Calculated properties

Calculations on trigonal Ni1 Se1 Te1 (space group P3m1) with OFR2 yield a volume of the conventional unit cell of 59.38 Å³ and a number of atoms in the cell of 3.
With DFT (PBE), we obtain for tetragonal RhCoAl2 intermetallic (space group P4/mmm) a cell volume V of 50.38 Å³ and a number of atoms in the cell of 4.
With DFT (PBE), we obtain for WGeSi (space group Cmmm) a unit cell volume of 174.7 Å³ and a number of atoms in the cell of 12.
With DFT (PBE), we obtain for orthorhombic CaO·H2O (space group Pnma) a volume of the unit cell (Z = 4) of 188.2 Å³.
With AM05, we obtain for beta-MgPd3 (space group Pm-3m) a unit cell volume of 59.30 Å³ and a number of formula units Z of 1.
Calculations on rhombohedral vanadium titanium carbide V4TiC5 (space group R-3m) with GFN1-xTB (tight binding) yield a volume of the unit cell (hexagonal axes) of 265.4 Å³ and a number of atoms in the cell of 30.
With GFN1-xTB (tight binding), we obtain for Ti3V2C2N3 (space group R3m) a volume of the unit cell (hexagonal axes, Z = 3) of 260.9 Å³ and a volume per atom of 8.698 Å³.
With DFT (r2SCAN), we obtain for monoclinic niobium(IV) selenide (space group C2/m) a cell volume V (18 atoms) of 414.2 Å³ and a volume per atom of 23.01 Å³.
With DFT (r2SCAN), we obtain for tetragonal cesium thallium bromide Cs4TlBr5 (space group I4) a volume of the unit cell (Z = 2) of 933.0 Å³.
Calculations on tetragonal HfV3 intermetallic (space group P4/nmm) with hybrid DFT (HSE06) yield a cell volume V of 124.0 Å³, a number of formula units Z of 2 and a volume per atom of 15.50 Å³.
With DFT (PBE), we obtain for trigonal C1 Ge2 Nb1 Si2 (space group P3m1) a unit cell volume of 95.44 Å³ and a number of formula units Z of 1.
Calculations on orthorhombic bismuth indium telluride BiInTe (space group Pnma) with r2SCAN+rVV10 yield a unit cell volume of 414.6 Å³ and a number of formula units Z of 4.
With DFT (PBEsol), we obtain for hexagonal dicobalt germanide a volume of the unit cell of 66.30 Å³ and a number of formula units Z of 2.
Calculations on orthorhombic Pd4Cu3Ga intermetallic (space group Pmmm) with DFT (PBEsol) yield a volume of the conventional unit cell (8 atoms) of 105.7 Å³.
With DFT (LDA), we obtain for tetragonal Al4 N1 P1 Sb2 (space group P-4m2) a cell volume of 162.4 Å³ and a number of atoms in the cell of 8.
Calculations on TeAs2 (space group P-3m1) with rev-vdW-DF2 yield a unit cell volume of 225.3 Å³ and a number of atoms in the cell of 9.